Computed values

According to r2SCAN, hexagonal Au$_5$Cu (P$\bar{6}$2m, No. 189) has a unit cell volume of 100.1 Å³ and a number of atoms in the cell of 6.

According to r2SCAN, Ce3Ni6Si2 (Im-3m) has a unit cell volume (44 atoms) of 674.5 Å³ and a volume per atom of 15.33 Å³.

According to PET-OMat-S (machine-learned potential), orthorhombic CaRbCsH$_4$ (Cmcm, No. 63) has a unit cell volume (28 atoms) of 635.0 Å³ and a volume per atom of 22.68 Å³.

According to PET-OMAD-S (machine-learned potential), orthorhombic Mo$_6$NbV (Amm2, No. 38) has a unit cell volume (Z = 2) of 244.3 Å³.

According to r2SCAN+SOC, orthorhombic Pt$_4$MoTa (Pmmm, No. 47) has a unit cell volume of 92.51 Å³, a number of atoms in the cell of 6 and a volume per atom of 15.42 Å³.

According to r2SCAN, hexagonal Zr$_2$NSe (P6$_3$/mmc, No. 194) has a unit cell volume (Z = 2) of 128.2 Å³.

At the PBEsol level, rhombohedral AlSbO$_3$ (R3m, No. 160) shows a unit cell volume (hexagonal axes, 15 atoms) of 167.8 Å³.

At the r2SCAN+U level, monoclinic Mn$_4$O$_7$F (P2$_1$, No. 4) shows a unit cell volume of 229.9 Å³ and a number of atoms in the cell of 24.

At the HSE06+D3 level, triclinic Fe$_2$B$_2$O$_5$ (P$\bar{1}$, No. 2) (remark: D3 may have made this false) shows a unit cell volume of 177.7 Å³, a number of atoms in the cell of 18 and a volume per atom of 9.870 Å³.

At the r2SCAN level, cubic InRhLi$_2$ (F$\bar{4}$3m, No. 216) shows a unit cell volume of 245.8 Å³, a number of atoms in the cell of 16 and a volume per atom of 15.36 Å³.

According to PBEsol, monoclinic Al$_2$Bi$_3$ScO$_9$ (C2/m, No. 12) has a unit cell volume (Z = 2) of 348.2 Å³ and a volume per atom of 11.61 Å³.

At the SCAN level, C15 CaAl2 (Fd-3m) shows a unit cell volume of 507.5 Å³ and a number of atoms in the cell of 24.

At the r2SCAN level, K2SiH6 (Fm-3m) shows a unit cell volume of 464.9 Å³ and a number of atoms in the cell of 36.

According to BLYP, calcite-type GaBO$_3$ has a unit cell volume (hexagonal axes, Z = 6) of 274.5 Å³.

At the PBEsol level, triclinic Nb$_2$GaScO$_8$ (P$\bar{1}$, No. 2) shows a unit cell volume (Z = 2) of 265.5 Å³.

According to r2SCAN, rhombohedral V$_3$N$_2$ (R$\bar{3}$c, No. 167) has a unit cell volume (hexagonal axes, Z = 6) of 291.6 Å³.

According to LDA, hexagonal Mo$_3$WTe$_8$ (P$\bar{6}$m2, No. 187) has a unit cell volume of 289.9 Å³, a number of formula units Z of 1 and a volume per atom of 24.16 Å³.

At the PBEsol level, monoclinic NiPt$_2$Ir$_3$ (C2/m, No. 12) shows a unit cell volume (Z = 2) of 166.1 Å³.

According to rigid-ion Morse (force field), ZrTiO4 (Pmma) has a unit cell volume of 155.7 Å³ and a number of atoms in the cell of 12.

At the PBE+U+D3(BJ) level, rutile TiO$_2$ (P4$_2$/mnm, No. 136) shows a unit cell volume (6 atoms) of 63.35 Å³.

At the PET-OMat-S (machine-learned potential) level, rhombohedral NbCaO$_2$ (R$\bar{3}$m, No. 166) shows a unit cell volume (hexagonal axes, 12 atoms) of 144.4 Å³.

At the optB88-vdW level, AuI (P42/ncm) shows a unit cell volume of 265.1 Å³ and a number of atoms in the cell of 8.

At the optB86b-vdW level, orthorhombic Sn$_4$Ag (Ccce, No. 68) shows a unit cell volume (Z = 4) of 514.0 Å³ and a volume per atom of 25.70 Å³.

At the r2SCAN+rVV10 level, rhombohedral La$_4$SiO$_2$ (R$\bar{3}$m, No. 166) shows a unit cell volume (hexagonal axes, 21 atoms) of 500.2 Å³ and a volume per atom of 23.82 Å³.